Computed values

We ran hybrid DFT (HSE06) on the Ge 3d5/2 core level of ordered Ge0.25Si0.75 (space group P-4m2) and found that its binding energy relative to the valence band maximum is 28.57 eV.
We ran hybrid DFT (HSE06) on the S 2p3/2 core level of Au2S (gold(I) sulfide) (space group Pn-3m) and found that its binding energy relative to the valence band maximum is 161.46 eV.
When the O 1s core level of alpha-bismuth niobate is calculated with hybrid DFT (HSE06), the binding energy relative to the valence band maximum is 526.59 eV.
We ran hybrid DFT (HSE06) on the Cu 2p3/2 core level of SrCu2O2 (space group I41/amd) and found that its binding energy relative to the valence band maximum is 929.58 eV.
We ran DFT (r2SCAN) on the O 1s core level of Ag2GeO3 (space group P212121) (reference: IrO2, in space group 136) and found that its binding energy relative to the valence band maximum is 529.76 eV, its XPS chemical shift is -0.24 eV, its core-level binding energy shift due to initial-state effects is -1.45 eV and its screening contribution to the core-level shift is 1.22 eV.
When the Ru 3d core level of FeSi-type ruthenium monosilicide (space group P213) (reference: ruthenium, in space group 194) is calculated with DFT (r2SCAN), the binding energy relative to the valence band maximum is 279.92 eV, the XPS chemical shift is -0.08 eV, the core-level binding energy shift due to initial-state effects is -0.44 eV and the screening contribution to the core-level shift is 0.36 eV.
When the Hg 4f core level of montroydite (mercuric oxide) (reference: mercury, in space group 166) is calculated with DFT (r2SCAN), the binding energy relative to the valence band maximum is 99.07 eV, the XPS chemical shift is -0.83 eV, the core-level binding energy shift due to initial-state effects is -1.74 eV and the screening contribution to the core-level shift is 0.91 eV.
When the F 1s core level of BaZnF4 (barium zinc fluoride) (space group Cmc21) is calculated with hybrid DFT (HSE06), the binding energy relative to the valence band maximum is 679.67 eV.
We ran DFT (r2SCAN) on the Se 3d core level of GaSe (gallium selenide) (space group P-6m2) (reference: 2H-NbSe2, in space group 194) and found that its binding energy relative to the valence band maximum is 54.28 eV, its XPS chemical shift is 1.18 eV, its core-level binding energy shift due to initial-state effects is 0.52 eV and its screening contribution to the core-level shift is 0.66 eV.